C₉H₁₃AgBr₂N₄S (No. 2)
functional: r2SCAN+rVV10
unit cell volume (Z = 2): 712.2 Å³
volume per atom: 11.87 Å³

Pd₃PtP (No. 12)
functional: DFT (r2SCAN)
unit-cell volume: 303.0 Å³
number of formula units Z: 4